Simulation summary

Al$_4$CuRhSc$_2$ [Amm2] / r2SCAN meta-GGA / interband ε2 (3 eV) 13 / interband ε2 (5 eV) 12
SnAl$_2$Pd$_8$ [C2/m] / r2SCAN meta-GGA / interband ε2 (3 eV) 9.3 / interband ε2 (5 eV) 5.7